First-principles data

Calculations on Sc2RuAl3 (space group P6_3/mmc) with r2SCAN meta-GGA yield a volume of the conventional unit cell (12 atoms) of 205.8 Å³ and a volume per atom of 17.15 Å³.

Calculations on Pb2ZrSnO6 (space group P4mm) with PET-OMat-S (machine-learned potential) yield a conventional cell volume (Z = 1) of 146.1 Å³ and a volume per atom of 14.61 Å³.

With GGA-PBEsol, we obtain for HfZrH4 (space group Imma) (remark: doubtful: the cells may differ in a second way, such as a distortion that only some of them made, so their differences needn't come from the stated change) a volume of the unit cell of 418.7 Å³ and a number of formula units Z of 8.

With rev-vdW-DF2, we obtain for Pb4S2SeTe (space group P4mm) a volume of the conventional unit cell of 244.2 Å³ and a number of formula units Z of 1.

Calculations on NaCaTiBiO6 (space group F-43m) with r2SCAN meta-GGA yield a unit cell volume (40 atoms) of 506.9 Å³.

With GFN1-xTB (tight binding), we obtain for Ti4MoN5 (space group C2/m) a unit-cell volume of 186.4 Å³ and a number of atoms in the cell of 20.

With r²SCAN+rVV10, we obtain for pavonite (AgBi3S5) a unit-cell volume (Z = 4) of 879.5 Å³.

With GGA-PBEsol, we obtain for In4BSb5 (space group R3m) a volume of the conventional unit cell (hexagonal axes, Z = 3) of 937.1 Å³.

Calculations on CrSi2 (chromium disilicide) (space group Fddd) with GGA-PBEsol yield a cell volume V of 277.9 Å³ and a number of formula units Z of 8.

With GGA-PBEsol, we obtain for Ta2CN (space group P-6m2) a unit cell volume of 43.74 Å³, a number of formula units Z of 1 and a volume per atom of 10.93 Å³.

With PET-MAD-S 1.6 (machine-learned potential), we obtain for Tl2CdGeTe4 (space group I-42m) a unit cell volume (16 atoms) of 525.2 Å³ and a volume per atom of 32.83 Å³.

Calculations on Ni2Sn (space group P6_3/mmc) with r2SCAN meta-GGA yield a cell volume (6 atoms) of 81.71 Å³.

Calculations on Sr7Mn6O19 (space group C2/m) with r2SCAN meta-GGA yield a cell volume V (Z = 2) of 780.2 Å³.

With r2SCAN meta-GGA, we obtain for ordered In0.5Ga0.5As0.5P0.5 (space group R3m) a unit cell volume (hexagonal axes, 12 atoms) of 291.1 Å³.

With r2SCAN meta-GGA, we obtain for Y4RhIr2 (space group R-3m) a volume of the conventional unit cell (hexagonal axes) of 470.8 Å³, a number of formula units Z of 3 and a volume per atom of 22.42 Å³.

With r2SCAN meta-GGA, we obtain for PdNiSn2 (space group P-3m1) a volume of the unit cell of 74.13 Å³ and a number of formula units Z of 1.

Calculations on V2MnCoBi2 (space group R3m) with GGA-PBE yield a unit cell volume (hexagonal axes) of 318.3 Å³ and a number of formula units Z of 3.

Calculations on CaMg2PBi (space group P3m1) with MACE-MPA-0+D3(BJ) (machine-learned potential) yield a unit cell volume of 123.2 Å³ and a number of formula units Z of 1.

Calculations on P (space group Cmce) with PBE+D3(BJ) yield a volume of the unit cell (8 atoms) of 141.1 Å³ and a volume per atom of 17.63 Å³.

Calculations on Ca2ZnAsN (space group P2_1/m) with r2SCAN meta-GGA yield a volume of the unit cell of 195.6 Å³ and a number of formula units Z of 2.

With r2SCAN meta-GGA, we obtain for MgZr2TiC (space group P4/mmm) a unit cell volume (Z = 1) of 90.10 Å³.

With PET-MAD-S 1.6 (machine-learned potential), we obtain for hexagonal tungsten mononitride (space group P-6m2) a cell volume (Z = 1) of 20.27 Å³ and a volume per atom of 10.13 Å³.

Calculations on Al2B4N5As (space group Amm2) with PET-MAD-S 1.6+D3(BJ) (machine-learned potential) yield a conventional cell volume (Z = 2) of 313.2 Å³.

Calculations on Ni7V16O48 (space group P-1) with r²SCAN+U yield a cell volume of 783.8 Å³, a number of formula units Z of 1 and a volume per atom of 11.04 Å³.